DFT results

We ran PBE on CaPb$_3$Se$_4$ [Pm$\bar{3}$m, #221] (compare: mixture) and found that its DFT-PBE atomic volume is 29.26 Å^3/atom and its formation energy ΔE$_f$ at the Perdew–Burke–Ernzerhof level is -0.922 eV/atom. When Ni$_3$In$_2$Se$_2$ [R$\bar{3}$m, #166] (compare: mixture) is calculated with PBE, the DFT-PBE atomic volume is 17.67 Å^3/atom and the formation energy ΔE$_f$ at the Perdew–Burke–Ernzerhof level is -0.315 eV/atom.